| crystal | space group | functional | result |
|---|---|---|---|
| monoclinic GaV$_{2}$O$_{5}$ | C2/c | r²SCAN+U | rms vibrational amplitude of Ga in the a direction at 298 K 0.062 Å; r.m.s. amplitude of vibration of gallium parallel to the b axis at 298 K 0.063 Å; root-mean-square displacement of gallium along the c axis at 298 K 0.068 Å; rms vibrational amplitude of V in the a direction at 298 K 0.067 Å; r.m.s. amplitude of vibration of vanadium parallel to the b axis at 298 K 0.070 Å; root-mean-square displacement of vanadium along the c axis at 298 K 0.081 Å |
| monoclinic SiPN$_{3}$ | Cc | DFT (r2SCAN) | rms vibrational amplitude of N in the a direction at 298 K 0.069 Å; r.m.s. amplitude of vibration of nitrogen parallel to the b axis at 298 K 0.066 Å; root-mean-square displacement of nitrogen along the c axis at 298 K 0.067 Å |
| tetragonal LiCoAs | P4/nmm | DFT (r2SCAN) | root-mean-square displacement of lithium along the c axis at 298 K 0.118 Å; root-mean-square displacement of lithium perpendicular to the c axis at 298 K 0.132 Å; root-mean-square displacement of cobalt along the c axis at 298 K 0.090 Å; root-mean-square displacement of cobalt perpendicular to the c axis at 298 K 0.076 Å; root-mean-square displacement of arsenic along the c axis at 298 K 0.089 Å; root-mean-square displacement of arsenic perpendicular to the c axis at 298 K 0.078 Å |
| hexagonal YGa$_{2}$ | P6/mmm | DFT (r2SCAN) | root-mean-square displacement of yttrium along the c axis at 298 K 0.075 Å; root-mean-square displacement of yttrium perpendicular to the c axis at 298 K 0.084 Å; root-mean-square displacement of gallium along the c axis at 298 K 0.138 Å; root-mean-square displacement of gallium perpendicular to the c axis at 298 K 0.074 Å |
| tetragonal Ba$_{2}$ZrMoO$_{6}$ | I4/mmm | r²SCAN+U | root-mean-square displacement of barium along the c axis at 298 K 0.078 Å; root-mean-square displacement of barium perpendicular to the c axis at 298 K 0.080 Å; root-mean-square displacement of zirconium along the c axis at 298 K 0.055 Å; root-mean-square displacement of zirconium perpendicular to the c axis at 298 K 0.055 Å; root-mean-square displacement of molybdenum along the c axis at 298 K 0.050 Å; root-mean-square displacement of molybdenum perpendicular to the c axis at 298 K 0.052 Å |
| rhombohedral Mg$_{2}$InCr$_{3}$S$_{8}$ | R$\bar{3}$m | DFT (r2SCAN) | root-mean-square displacement of sulfur along the c axis at 298 K 0.086 Å; root-mean-square displacement of sulfur perpendicular to the c axis at 298 K 0.085 Å |
| triclinic Ga$_{7}$AlO$_{12}$ | P$\bar{1}$ | DFT (r2SCAN) | rms vibrational amplitude of O in the a direction at 298 K 0.071 Å; r.m.s. amplitude of vibration of oxygen parallel to the b axis at 298 K 0.071 Å; root-mean-square displacement of oxygen along the c axis at 298 K 0.070 Å |
| monoclinic Ca$_{2}$NbWO$_{6}$ | P2$_{1}$/c | r²SCAN+U | rms vibrational amplitude of W in the a direction at 298 K 0.053 Å; r.m.s. amplitude of vibration of tungsten parallel to the b axis at 298 K 0.051 Å; root-mean-square displacement of tungsten along the c axis at 298 K 0.054 Å; rms vibrational amplitude of O in the a direction at 298 K 0.082 Å; r.m.s. amplitude of vibration of oxygen parallel to the b axis at 298 K 0.082 Å; root-mean-square displacement of oxygen along the c axis at 298 K 0.084 Å |
| monoclinic SrMnN$_{2}$ | P2$_{1}$/c | DFT (r2SCAN) | rms vibrational amplitude of N in the a direction at 298 K 0.120 Å; r.m.s. amplitude of vibration of nitrogen parallel to the b axis at 298 K 0.107 Å; root-mean-square displacement of nitrogen along the c axis at 298 K 0.106 Å |
| monoclinic potassium cyanamide (K$_{2}$CN$_{2}$) | C2/m | DFT (r2SCAN) | rms vibrational amplitude of N in the a direction at 298 K 0.144 Å; r.m.s. amplitude of vibration of nitrogen parallel to the b axis at 298 K 0.147 Å; root-mean-square displacement of nitrogen along the c axis at 298 K 0.143 Å |
| orthorhombic LiMnF$_{4}$·H$_{2}$O | Pnma | r²SCAN+U | rms vibrational amplitude of O in the a direction at 298 K 0.139 Å; r.m.s. amplitude of vibration of oxygen parallel to the b axis at 298 K 0.123 Å; root-mean-square displacement of oxygen along the c axis at 298 K 0.122 Å; rms vibrational amplitude of H in the a direction at 298 K 0.211 Å; r.m.s. amplitude of vibration of hydrogen parallel to the b axis at 298 K 0.197 Å; root-mean-square displacement of hydrogen along the c axis at 298 K 0.204 Å |
| Zn2Ge2AsP3 | C2 | DFT (r2SCAN) | rms vibrational amplitude of As in the a direction at 298 K 0.084 Å; r.m.s. amplitude of vibration of arsenic parallel to the b axis at 298 K 0.082 Å; root-mean-square displacement of arsenic along the c axis at 298 K 0.083 Å; rms vibrational amplitude of P in the a direction at 298 K 0.081 Å; r.m.s. amplitude of vibration of phosphorus parallel to the b axis at 298 K 0.083 Å; root-mean-square displacement of phosphorus along the c axis at 298 K 0.082 Å |